First-principles data

r2SCAN+U run on MgCo2MnO6 (R3), temperature: 300 (remark: without scattering by spins) finished: largest principal value of the r2SCAN+U BTE lattice thermal conductivity tensor at 300 K = 34.65 W/mK, κl,avg (300 K, isotopically pure, BTE, r²SCAN+U) = 33.41 W/mK, BTE-calculated LTC along the a axis at 300 K using r2SCAN+U = 32.40 W/mK, r2SCAN+U phonon thermal conductivity in the b direction at 300 K from the Boltzmann transport equation = 32.40 W/mK, lattice thermal conductivity along the c axis at 300 K (BTE, r2SCAN+U) = 34.65 W/mK